crystal & space group & theory & result \\
\hline
ScMnGe & I4/mmm & DFT (PBEsol) & conventional cell volume (Z = 4) 191.6 Å³ \\
Cu2BeBr4 & I-42m, tetragonal & M06-SX & conventional cell volume (14 atoms) 331.1 Å³; volume per atom 23.65 Å³ \\
MnCu2TlTe4 & I-42m, tetragonal & r²SCAN+rVV10 & conventional cell volume (Z = 2) 462.2 Å³ \\
TaBa5Sb3O15 & P3m1, trigonal & DFT (r2SCAN) & conventional cell volume 345.3 Å³; number of atoms in the cell 24 \\
HfBa6Te4S6 & P-3, trigonal & r²SCAN+rVV10 & conventional cell volume 538.7 Å³; number of atoms in the cell 17; volume per atom 31.69 Å³ \\
MoAg & P4/nmm & DFT (LDA) & conventional cell volume (4 atoms) 63.34 Å³; volume per atom 15.84 Å³ \\
CsRbAg2SSe & Pm & PET-MAD-S 1.6 (machine-learned potential) & conventional cell volume 222.4 Å³; number of formula units Z 1 \\
La3Sr3P3TeSe2 & Cm, monoclinic & SevenNet-l3i5 (machine-learned potential) & conventional cell volume 736.1 Å³; number of formula units Z 2 \\